Compound & Space group & Theory & Result \\
\hline
C$_{2}$Hf$_{8}$N$_{8}$Sr & #10 & r2SCAN & cell volume V (19 atoms) 254.4 Å³ \\
Ca$_{2}$NbO$_{6}$Sc & #123 & PBEsol & volume of the conventional unit cell 127.7 Å³; number of formula units Z 1 \\